{"formula": "PtCu2Al", "sg": "#164", "xc": "PET-MAD-S 1.6 (machine-learned potential)", "incompressibility [GPa]": 150}
{"formula": "Li2HI", "sg": "#123", "xc": "DFT-PBEsol", "incompressibility [GPa]": 23}
{"formula": "MnFeBeSi", "sg": "#216", "case": "without spin polarization", "xc": "DFT (r2SCAN)", "incompressibility [GPa]": 245}
{"formula": "Ag6InBi", "sg": "Pmm2", "xc": "PET-MAD-S 1.6 (machine-learned potential)", "incompressibility [GPa]": 74}
{"formula": "Au4BiPb", "sg": "#216", "xc": "DFT-PBEsol", "incompressibility [GPa]": 114}
{"formula": "AlB3O6", "sg": "#15", "xc": "r²SCAN+rVV10", "incompressibility [GPa]": 80}
{"formula": "ZrTi2TaN4", "sg": "#99", "xc": "MACE-MPA-0 (machine-learned potential)", "incompressibility [GPa]": 264}
{"formula": "NaPb", "sg": "#123", "xc": "DFT-PBEsol", "incompressibility [GPa]": 27}
{"formula": "BaZnSi", "sg": "P63/mmc", "xc": "r²SCAN+rVV10", "incompressibility [GPa]": 50}
{"formula": "CoSe", "sg": "#225", "case": "at a pressure of 3 GPa", "xc": "SevenNet-0 (machine-learned potential)", "incompressibility [GPa]": 82}
{"formula": "TiRuNiSi2", "sg": "#119", "xc": "PET-OMAD-S (machine-learned potential)", "incompressibility [GPa]": 181}
{"formula": "LaRh3", "sg": "#166", "xc": "DFT-PBE", "incompressibility [GPa]": 146}
{"formula": "full-Heusler LiIrGa2", "case": "at a pressure of 12 GPa", "xc": "DFT-PBEsol", "incompressibility [GPa]": 197}
{"formula": "CoNiB", "sg": "#69", "xc": "DFT (r2SCAN)", "incompressibility [GPa]": 265}
{"formula": "U6Be2Al", "sg": "#191", "xc": "DFT (r2SCAN)", "incompressibility [GPa]": 154}
{"formula": "ordered Mg0.5Zn0.5Al2O4", "sg": "#216", "xc": "DFT-PBEsol", "incompressibility [GPa]": 197}